With r2SCAN+U, we obtain for Ca2MnGeO6 (P21/c) a mean phonon frequency ⟨ω⟩ for Ca atoms of 226 cm⁻¹, a mean phonon frequency ⟨ω⟩ for Mn atoms of 335 cm⁻¹, a mean phonon frequency ⟨ω⟩ for Ge atoms of 268 cm⁻¹ and a mean phonon frequency ⟨ω⟩ for O atoms of 434 cm⁻¹.
With r2SCAN, we obtain for MgZr2As2 (P4/mbm, #127) a DOS at E_F of 0.29 per eV per atom.
Calculations on hole transport in YCl3 (C2/m, #12) with HSE06 with spin–orbit coupling yield a thermopower at 600 K for a doping level of 1e+18 cm⁻³ of 703 uV/K, a thermopower at 600 K for a doping level of 1e+19 cm⁻³ of 505 uV/K, a thermopower at 600 K for a doping level of 1e+20 cm⁻³ of 310 uV/K and a thermopower at 600 K for a doping level of 1e+21 cm⁻³ of 133 uV/K.
Calculations on 193Ir Mössbauer spectroscopy of La2Ir4Ga3Sn (P-4m2, #115) with r2SCAN yield an average Mössbauer isomer shift (IS) referenced to iridium metal of 0.40 mm/s.